Simulation summary

* intermetallic Y₄Co₃Al₁₆ (No. 123): r²SCAN Y 4d partial density of states at the Fermi level per eV per Y atom 0.28, Co 3d partial density of states at the Fermi level per eV per Co atom 0.38, Al 3p partial density of states at the Fermi level per eV per Al atom 0.13
* Cu₃Si (copper silicide) (No. 47): r²SCAN Cu 3d partial density of states at the Fermi level per eV per Cu atom 0.10, Si 3p partial density of states at the Fermi level per eV per Si atom 0.35
* intermetallic MnCuZnGa (No. 216): r²SCAN Mn 3d partial density of states at the Fermi level per eV per Mn atom 0.72, Cu 3d partial density of states at the Fermi level per eV per Cu atom 0.11, Zn 3d partial density of states at the Fermi level per eV per Zn atom 0.012, Ga 4s partial density of states at the Fermi level per eV per Ga atom 0.046, Ga 4p partial density of states at the Fermi level per eV per Ga atom 0.32
* Hf₅Sb₃ (hafnium antimonide) (No. 62): r²SCAN Hf 5d partial density of states at the Fermi level per eV per Hf atom 0.84, Sb 5s partial density of states at the Fermi level per eV per Sb atom 0.012, Sb 5p partial density of states at the Fermi level per eV per Sb atom 0.13